First-principles data

| Crystal | Space group | Case | Theory | Remark | Result |
|---|---|---|---|---|---|
| La4N2Se3(100) | C2/c | top layer a half layer of Se, then Se and La, from the bulk band edges | r²SCAN+rVV10 | - | surface IP 5.73 eV |
| Ca2SnO4 (calcium orthostannate) | Pbam | (100)-oriented surface, 11.5 Å film | HSE12s | - | surface IP 6.83 eV |
| In2BiS4(110) | P4/nnc | top layer a half layer of Bi, then S, from the bulk band edges | HSE06 | - | surface IP 5.75 eV |
| ZnMoO4 (zinc molybdate) | P2/c | (001)-oriented surface, 9.7 Å film | r²SCAN+rVV10 | - | surface IP 8.05 eV |
| tetragonal copper chromite(110) | I41/amd | - | r²SCAN | - | surface IP 4.91 eV |
| Sn4SrTe5(105) | Immm | top layer Sn4SrTe5, then Sn4SrTe5, from the bulk band edges | r²SCAN+rVV10 | - | surface IP 3.97 eV |
| SrLa2Ta2N6 | I4/mmm | (001) surface, ending in half a plane of Sr over 2 N, from the bulk band edges | r²SCAN | The ionisation energy lies outside the usual range, so it may be wrong | surface IP 1.24 eV |
| ordered Mg0.5Cd0.5S(010) | Pmc21 | 14.1 Å film | r²SCAN | - | surface IP 6.64 eV |
| BiSeBr | P63mc | sheet, 3 layers | PBEsol+D3 | doubtful | surface IP 6.47 eV |
| K3Os(SO2)(CN)4·H2O | P-1 | (010) surface, ending in ONH over H, from the bulk band edges | r²SCAN+rVV10 | - | surface IP 5.71 eV |
| Ba4WN4Cl2 | P21/m | (101) surface, ending in Cl (out of BaCl) over half a plane of Ba, Ba (out of BaCl) and BaN2Cl, from the bulk band edges | HSE06 | - | surface IP 3.94 eV |
| C6H4Cl2CuN2S(010) | P21/m | top layer H, then C, from the bulk band edges | HSE06 | - | surface IP 5.91 eV |
| AgY3O6(01-1) | P-1 | top layer a half layer of AgO2, then Y, from the bulk band edges | HSE06 | - | surface IP 6.66 eV |
| InSiTe3 | - | freestanding sheet | HSEsol | - | IP 5.74 eV |
| NiO2 (nickel dioxide) | - | freestanding sheet | AM05 | - | IP 7.90 eV |
| GaHo3O6(010) | Cmc21 | top layer 2 O, then O, from the bulk band edges | r²SCAN | 4f levels left out | surface IP 7.10 eV |